According to DFT-PBE, tetragonal BaTiO3 (P4mm) has a unit cell volume (Z = 1) of 67.20 Å³ and a volume per atom of 13.44 Å³.
At the rigid-ion Morse (force field) level, tetragonal BaSc$_2$ZrO$_6$ (P4/mmm, tetragonal) shows a unit cell volume (10 atoms) of 131.5 Å³.
According to DFT-PBE, Ge3Si (Cm) has a unit cell volume (24 atoms) of 549.3 Å³.
According to r2SCAN+rVV10, monoclinic GaS (C2/m, monoclinic) has a unit cell volume of 171.2 Å³, a number of atoms in the cell of 8 and a volume per atom of 21.40 Å³.
At the EAM (force field) level, hexagonal WNi$_3$ (P6$_3$/mmc, hexagonal) shows a unit cell volume of 93.88 Å³ and a number of formula units Z of 2.
At the DFT-PBEsol level, CdS (P63mc) shows a unit cell volume (Z = 8) of 393.8 Å³ and a volume per atom of 24.61 Å³.
According to DFT-PBEsol, V2SnC MAX phase (P63/mmc) has a unit cell volume of 105.3 Å³ and a number of formula units Z of 2.
According to DFT-r2SCAN, tetragonal Ni$_3$Pt$_3$SnTe$_2$ (I4mm, tetragonal) has a unit cell volume of 311.4 Å³, a number of atoms in the cell of 18 and a volume per atom of 17.30 Å³.
According to MACE-MPA-0 (machine-learned potential), orthorhombic BaPbZr$_2$O$_6$ (Pmm2, orthorhombic) has a unit cell volume (10 atoms) of 153.5 Å³ and a volume per atom of 15.35 Å³.
According to DFT-r2SCAN, cubic Sn$_3$SiC$_4$ (P$\bar{4}$3m, cubic) has a unit cell volume (8 atoms) of 115.5 Å³.
According to SevenNet-0 (machine-learned potential), rhombohedral SrPd$_2$In (R$\bar{3}$m, rhombohedral) has a unit cell volume (hexagonal axes) of 292.9 Å³ and a number of atoms in the cell of 12.
According to DFT-PBEsol, tetragonal Pb$_2$HgH$_6$ (I4/mmm, tetragonal) has a unit cell volume (18 atoms) of 216.2 Å³.